r2SCAN+rVV10 run on Sr₂GaSnTe₅ [No. 36] finished: energy above the convex hull = 38 meV/atom, energy of cohesion = 3.59 eV/atom, DOS(E_F) = 0.36 per eV per atom, unrenormalised electronic heat capacity coefficient = 7.74 mJ/(mol K²), crystal density = 5.64 g/cm^3, ΔH_f (incl. SOC) = -1.042 eV/atom
r2SCAN meta-GGA run on Hf₅Ru₄Cu [No. 123] finished: energy above the convex hull = 20 meV/atom, energy of cohesion = 6.80 eV/atom, DOS(E_F) = 0.33 per eV per atom, unrenormalised electronic heat capacity coefficient = 7.8 mJ/(mol K²), crystal density = 13.39 g/cm^3, ΔH_f (incl. SOC) = -0.715 eV/atom
a learned potential, harmonic, at constant volume, without any electrons' part, on a structure that the potential relaxed and DFT didn't run on AgIn(SO4)2 [C2/m] finished: lattice specific heat C_v at 298 K (harmonic phonons, ML potential) = 197 J/(mol K)
r2SCAN meta-GGA run on Hf₆PdGa₂ [No. 189] finished: energy above the convex hull = 41 meV/atom, energy of cohesion = 5.77 eV/atom, DOS(E_F) = 0.73 per eV per atom, unrenormalised electronic heat capacity coefficient = 15.48 mJ/(mol K²), crystal density = 12.28 g/cm^3, ΔH_f (incl. SOC) = -0.443 eV/atom
r2SCAN meta-GGA run on PdSn₃ with 2 of 8 Pd atoms replaced by Au finished: volume change on formation from the elements = -4.56 %, enthalpy of formation from the elements = -0.239 eV/atom, energy relative to competing phases = 0.028 eV/atom
r2SCAN meta-GGA run on Hf₅Zr₂Co₂Pd [No. 127] finished: energy above the convex hull = 38 meV/atom, energy of cohesion = 5.96 eV/atom, DOS(E_F) = 0.97 per eV per atom, unrenormalised electronic heat capacity coefficient = 23.0 mJ/(mol K²), crystal density = 11.22 g/cm^3, ΔH_f (incl. SOC) = -0.298 eV/atom
r2SCAN meta-GGA run on LaIr2B2C [I4/mmm] finished: vibrational entropy S_vib at T = 50 K = 13.2 J/(mol K), vibrational entropy S_vib at T = 100 K = 45.0 J/(mol K), vibrational entropy S_vib at T = 200 K = 100.8 J/(mol K), vibrational entropy S_vib at T = 298 K = 144.0 J/(mol K), vibrational entropy S_vib at T = 600 K = 234.6 J/(mol K), vibrational entropy S_vib at T = 1000 K = 307.2 J/(mol K)
r2SCAN+U run on RbFe(SO₄)₂ [No. 147] finished: vibrational entropy S_vib at T = 50 K = 25 J/(mol K), vibrational entropy S_vib at T = 100 K = 76 J/(mol K), vibrational entropy S_vib at T = 200 K = 164 J/(mol K), vibrational entropy S_vib at T = 298 K = 236 J/(mol K), vibrational entropy S_vib at T = 600 K = 397 J/(mol K), vibrational entropy S_vib at T = 1000 K = 535 J/(mol K)